{"formula": "Mg2GeSiAs4", "sg": "I-4, no. 82", "xc": "DFT (LDA)", "unit cell volume [Å³]": 375.1, "number of formula units Z": 2}
{"formula": "Hf4AsN4Te", "sg": "P63/mmc, no. 194", "xc": "DFT-r2SCAN", "unit cell volume (20 atoms) [Å³]": 314.8, "volume per atom [Å³]": 15.74}
{"formula": "Li4BaN2", "sg": "I41/amd", "xc": "DFT-PBE", "unit cell volume (Z = 4) [Å³]": 424.2, "volume per atom [Å³]": 15.15}
{"formula": "Ca3La3Pt4", "sg": "Amm2, no. 38", "xc": "DFT-r2SCAN", "unit cell volume [Å³]": 522.8, "number of atoms in the cell": 20, "volume per atom [Å³]": 26.14}
{"formula": "NiIrSb2", "sg": "P-3m1, no. 164", "xc": "DFT-r2SCAN", "unit cell volume (Z = 1) [Å³]": 73.72}
{"formula": "cubic La2O3", "sg": "Ia-3", "xc": "MS2", "unit cell volume (Z = 16) [Å³]": 1446}
{"formula": "Mn3IrAl3Sn", "sg": "P-6m2, no. 187", "xc": "MACE-MPA-0 (machine-learned potential)", "unit cell volume (Z = 1) [Å³]": 116.0}
{"formula": "Ta3Nb3Zn4", "sg": "Amm2, no. 38", "xc": "MACE-MPA-0 (machine-learned potential)", "unit cell volume [Å³]": 334.4, "number of formula units Z": 2, "volume per atom [Å³]": 16.72}
{"formula": "TaNbMo2", "sg": "Pmmm, no. 47", "xc": "DFT-PBE", "unit cell volume [Å³]": 67.74, "number of formula units Z": 1}
{"formula": "Ag2F", "sg": "I4/mmm, no. 139", "xc": "DFT-r2SCAN", "unit cell volume [Å³]": 87.24, "number of formula units Z": 2, "volume per atom [Å³]": 14.54}
{"formula": "La4SbP2Se", "sg": "P2/m", "xc": "DFT-r2SCAN", "unit cell volume [Å³]": 238.6, "number of formula units Z": 1}
{"formula": "NiAl7", "sg": "I4/mmm", "xc": "DFT-r2SCAN", "unit cell volume (16 atoms) [Å³]": 237.5}
{"formula": "HfMoC2", "sg": "R3m, no. 160", "xc": "r2SCAN+SOC", "unit cell volume (hexagonal axes) [Å³]": 136.8, "number of atoms in the cell": 12, "volume per atom [Å³]": 11.40}
{"formula": "KAg3Se2", "sg": "P-3m1, no. 164", "xc": "DFT-HSE06", "unit cell volume (Z = 1) [Å³]": 190.4}
{"formula": "Ga2AlInO6", "sg": "R3, no. 146", "xc": "DFT-PBEsol", "unit cell volume (hexagonal axes) [Å³]": 302.2, "number of atoms in the cell": 30, "volume per atom [Å³]": 10.07}
{"formula": "YNi4SnAl2", "sg": "C2/m", "xc": "DFT-r2SCAN", "unit cell volume [Å³]": 248.9, "number of formula units Z": 2, "volume per atom [Å³]": 15.55}